First-principles data

monoclinic Sc₂HfNiCu₂Al₃ [#8] by r²SCAN => volume of the conventional unit cell 579.1 Å³, number of formula units Z 4
CaZnO2 [P3m1] by rigid-ion Morse (force field) => volume of the conventional unit cell (Z = 3) 179.6 Å³
KPu4S8 [C2/m] by r²SCAN+rVV10 => volume of the conventional unit cell (Z = 2) 839.5 Å³
orthorhombic Y₄S₃O₄ [#38] by GGA-PBEsol => volume of the conventional unit cell 361.4 Å³, number of formula units Z 2
YCrFeCoC [Pmmm] by PET-OMat-S (machine-learned potential) => volume of the conventional unit cell (Z = 1) 63.03 Å³
rhombohedral Ca₂AuO₂Cl [#166] by LDA => volume of the conventional unit cell (hexagonal axes, Z = 3) 317.9 Å³
LaAgCdSb2 [P3m1] by LDA => volume of the conventional unit cell (Z = 1) 135.1 Å³, volume per atom 27.02 Å³
monoclinic KTiO₃ [#12] by HSE => volume of the conventional unit cell (Z = 4) 246.1 Å³, volume per atom 12.30 Å³
rhombohedral CaBi₂MnO₆ [#146] by r²SCAN+U => volume of the conventional unit cell (hexagonal axes, 30 atoms) 402.6 Å³
Sc2AuGa3 [P3m1] by OFR2 => volume of the conventional unit cell (6 atoms) 107.1 Å³, volume per atom 17.86 Å³
KCuF2 [I-42d] by HSE12+SOC => volume of the conventional unit cell (Z = 4) 259.9 Å³
BeS [Cc] by r²SCAN => volume of the conventional unit cell (Z = 80) 2445 Å³
hexagonal RuPt [#187] by r²SCAN => volume of the conventional unit cell (2 atoms) 28.94 Å³
orthorhombic LiCu₃SiSe₄ [#62] by r²SCAN => volume of the conventional unit cell (36 atoms) 689.8 Å³
BaIrB [P4/nmm] by r²SCAN+rVV10 => volume of the conventional unit cell 148.7 Å³, number of formula units Z 2
Cu2CdZn2O5 [R3m] by GGA-PBE => volume of the conventional unit cell (hexagonal axes, Z = 3) 387.6 Å³
Ta2CSe2 [P-3m1] by vdW-DF-cx => volume of the conventional unit cell 84.65 Å³, number of formula units Z 1
Y3LuNi4Sb4 [P-43m] by PET-OMAD-S (machine-learned potential) => volume of the conventional unit cell (Z = 1) 244.7 Å³, volume per atom 20.39 Å³
tetragonal ordered Hg₀.₅Zn₀.₅Te [#115] by SevenNet-l3i5 (machine-learned potential) => volume of the conventional unit cell (4 atoms) 132.1 Å³, volume per atom 33.04 Å³
SrTa2N2 [P-3m1] by r²SCAN => volume of the conventional unit cell 72.40 Å³, number of atoms in the cell 5
triclinic HgCd₇Al₈Sb₈Te₈ [#1] by HSEsol => volume of the conventional unit cell 993.0 Å³, number of formula units Z 1
MgCd2Zn5Se8 [P3m1] by GGA-PBEsol => volume of the conventional unit cell 387.1 Å³, number of formula units Z 1, volume per atom 24.20 Å³
monoclinic Rb₂VI₄Br₂ [#12] by r²SCAN+U+rVV10 => volume of the conventional unit cell (Z = 2) 652.9 Å³
rhombohedral Ba₂EuBiO₆ [#148] by r²SCAN+rVV10 => volume of the conventional unit cell (hexagonal axes) 482.4 Å³, number of formula units Z 3, volume per atom 16.08 Å³